Calculated properties

| Formula | Symmetry | Functional | Electrons per atom (filled shells, Cl 3p) | Band centre from the valence band top (filled shells, Cl 3p) [eV] |
|---|---|---|---|---|
| Ga$_2$ThCl$_6$ | P2$_1$/c, no. 14 | r2SCAN+rVV10 | 5.3 | -2.07 |